Calculated properties

| formula | space group | functional | result |
|---|---|---|---|
| Ba2ZrPbO6 | I4/m, tetragonal | DFT-PBEsol | volume of the unit cell 300.3 Å³; number of atoms in the cell 20 |
| NiGeO3 | R-3, rhombohedral | r2SCAN+U | volume of the unit cell (hexagonal axes) 288.9 Å³; number of formula units Z 6 |
| CaMg2Sb2 | P-3m1, trigonal | PBE+D3 | volume of the unit cell 142.5 Å³; number of atoms in the cell 5 |
| KCu3S2 | C2/m | r2SCAN+rVV10 | volume of the unit cell 416.9 Å³; number of formula units Z 4 |
| Pt3Li3ZnSn | Pmm2 | DFT-PBEsol | volume of the unit cell (Z = 1) 120.2 Å³ |
| TeSe5 | C2, monoclinic | DFT-PBEsol | volume of the unit cell (12 atoms) 302.0 Å³ |
| Co3Fe2TiO8 | R-3m | DFT-r2SCAN | volume of the unit cell (hexagonal axes, 42 atoms) 436.8 Å³; volume per atom 10.40 Å³ |
| Zn2SeTe | P3m1, trigonal | PET-OMAD-S (machine-learned potential) | volume of the unit cell 100.7 Å³; number of formula units Z 1 |
| La6Pd2Sn | Immm, orthorhombic | DFT-r2SCAN | volume of the unit cell 1134 Å³; number of formula units Z 4 |
| TiW2 | I4/mmm, tetragonal | PET-OMAD-S (machine-learned potential) | volume of the unit cell 94.01 Å³; number of atoms in the cell 6; volume per atom 15.67 Å³ |
| Nb2MoRu | Fm-3m, cubic | DFT (LDA) | volume of the unit cell (Z = 4) 247.3 Å³ |
| CdZnSSe | P3m1 | PET-MAD-S 1.6 (machine-learned potential) | volume of the unit cell 288.4 Å³; number of formula units Z 3; volume per atom 24.04 Å³ |
| Mo3Ag | Pm-3n | MACE-MPA-0 (machine-learned potential) | volume of the unit cell (8 atoms) 127.8 Å³; volume per atom 15.98 Å³ |
| CaLa7Ta7SeO32 | P1 | r2SCANh | volume of the unit cell (48 atoms) 640.3 Å³ |
| La6Rh2O | P2_1/c, monoclinic | DFT-r2SCAN | volume of the unit cell 500.9 Å³; number of formula units Z 2 |
| NiGe | P4/nmm, tetragonal | DFT-r2SCAN | volume of the unit cell (Z = 2) 51.87 Å³; volume per atom 12.97 Å³ |
| Cu3PaS4 | P-43m | r2SCAN+rVV10 | volume of the unit cell (Z = 1) 181.3 Å³ |
| MgGeSbAsO8 | Cm, monoclinic | vdW-DF2 | volume of the unit cell (24 atoms) 308.9 Å³ |
| W3Mo2Ru3 | Pm | MACE-MPA-0 (machine-learned potential) | volume of the unit cell (Z = 1) 121.8 Å³; volume per atom 15.23 Å³ |
| SrY2Pd3 | P4/mmm, tetragonal | DFT-r2SCAN | volume of the unit cell 137.0 Å³; number of atoms in the cell 6 |
| In3TaO7 | C222_1, orthorhombic | DFT-r2SCAN | volume of the unit cell (44 atoms) 549.1 Å³ |
| CdSn2CuO4 | P4mm, tetragonal | r2SCAN+D3(BJ) | volume of the unit cell 115.8 Å³; number of atoms in the cell 8 |
| CsTlI2 | P4/mmm, tetragonal | MACE-MPA-0 (machine-learned potential) | volume of the unit cell 178.2 Å³; number of atoms in the cell 4 |
| Co2V2O7 | P2_1/c, monoclinic | r2SCAN+U | volume of the unit cell (Z = 4) 515.2 Å³ |